Calculated properties

We ran LDA on hexagonal LiNi6P4 (P-6m2) and found that its unit-cell volume (Z = 1) is 122.9 Å³.
We ran r²SCAN on monoclinic TiNb6Mo3 (C2/m) and found that its volume of the conventional unit cell is 340.6 Å³, its number of atoms in the cell is 20 and its volume per atom is 17.03 Å³.
We ran GGA-PBEsol on orthorhombic V4Ru8Ga3Si (Pmmm) and found that its cell volume (16 atoms) is 209.7 Å³.
When monoclinic TiAu2Ag6 (C2/m) is calculated with HSE, the conventional cell volume (Z = 2) is 312.7 Å³ and the volume per atom is 17.37 Å³.
We ran r²SCAN on tetragonal NiSi5P4 (I-4) and found that its cell volume (Z = 2) is 356.6 Å³ and its volume per atom is 17.83 Å³.
When rhombohedral magnesium tin nitride (MgSnN2) (R3m) is calculated with GGA-PBE, the unit-cell volume (hexagonal axes) is 173.8 Å³, the number of atoms in the cell is 12 and the volume per atom is 14.49 Å³.
We ran r²SCAN on CrZrWN3 (P3m1) and found that its volume of the unit cell (6 atoms) is 61.10 Å³.
We ran r²SCAN on monoclinic Zr4InN (P2/m) and found that its cell volume (12 atoms) is 235.1 Å³.
We ran PET-MAD-S 1.6+D3(BJ) (machine-learned potential) on BaCdH2O2At2 (Cm) and found that its unit cell volume is 397.4 Å³, its number of atoms in the cell is 16 and its volume per atom is 24.84 Å³.
We ran r²SCAN on hexagonal sodium tetrahydridogallate (NaGaH4) (P6_222) and found that its cell volume V is 270.4 Å³ and its number of atoms in the cell is 18.
We ran PBE+D3 on monoclinic samarium(III) oxide and found that its conventional cell volume (30 atoms) is 448.5 Å³ and its volume per atom is 14.95 Å³.
We ran GGA-PBEsol on tetragonal Fe2Co4AlGe (P4/nmm) and found that its unit cell volume (Z = 2) is 179.4 Å³ and its volume per atom is 11.21 Å³.